Calculated properties

When Al2VO5 (Cmcm) is calculated with hybrid DFT (HSE06) (remark: the magnetic order is undecided), the net moment per formula unit is 1.00 μB.

We ran v2-sregTM on Mn4CoPtNi4 (P4/m) (remark: not the ground state) and found that its net moment per formula unit is 16.92 μB.

When CoThI6 (P-1) is calculated with r2SCAN+U+rVV10, the net moment per formula unit is 0.00 μB.

We ran DFT (r2SCAN) on La8ScIn2 (Immm) and found that its net moment per formula unit is 0.00 μB.

We ran vdW-DF2 on SrCrF6 (R-3m) (remark: another spin order may be lower) and found that its net moment per formula unit is 2.0 μB.

When half-Heusler ZrCoBi is calculated with r2SCAN+rVV10, the net moment per formula unit is 0.00 μB.

When RhSi (rhodium monosilicide) (P21/c) is calculated with DFT (r2SCAN), the net moment per formula unit is 0.00 μB.

We ran BEEF-vdW on L12 trinickel silicide and found that its net moment per formula unit is 0.00 μB.

When LiCaAlAs2 (P3m1) is calculated with DFT (r2SCAN), the net moment per formula unit is 0.00 μB.

We ran DFT (PBEsol) on LaHg2Bi (P4/mmm) and found that its net moment per formula unit is 0.00 μB.

We ran r2SCAN+rVV10 on CoIn3 (P42/mnm) and found that its net moment per formula unit is 0.00 μB.

When MnCoB2 (I-4m2) is calculated with DFT (PBEsol) (remark: another spin order may be lower), the net moment per formula unit is 1.42 μB.

When VTiN2 (P-3m1) is calculated with DFT (LDA), the net moment per formula unit is 0.00 μB.

When LiBeF3 (lithium trifluoroberyllate) (Pbca) is calculated with r2SCAN0, the net moment per formula unit is 0.00 μB.

We ran r2SCANh on La12Ag3MgGe4S28 (P3) (remark: the magnetic order is undecided) and found that its net moment per formula unit is 1.00 μB.

We ran DFT (r2SCAN) on Sr2CeRhO6 (P21/c) and found that its net moment per formula unit is 1.0 μB.

We ran SCAN on CrSb2 (I4/mcm) and found that its net moment per formula unit is 3.22 μB.

When SrLaGa3O7 (Cmm2) is calculated with DFT (r2SCAN), the net moment per formula unit is 0.00 μB.

We ran DFT (r2SCAN) on KCN (P21/m) and found that its net moment per formula unit is 0.00 μB.

We ran hybrid DFT (HSE06) on YFeO3 (YFO) (P4mm) (remark: not the ground state) and found that its net moment per formula unit is 5.00 μB.

We ran DFT (r2SCAN) on BiCr3F12 (Im-3m) (remark: another spin order may be lower) and found that its net moment per formula unit is 2.99 μB.

We ran optB88-vdW on TiZrVSe6 (R3) (remark: another spin order may be lower) and found that its net moment per formula unit is 1.18 μB.

We ran hybrid DFT (HSE06) on Pt3FeNi4 (Pmm2) (remark: another spin order may be lower) and found that its net moment per formula unit is 8.37 μB.

When MnTe (manganese monotelluride) (P63/mmc) is calculated with PBEsol+SOC, the net moment per formula unit is 0.00 μB.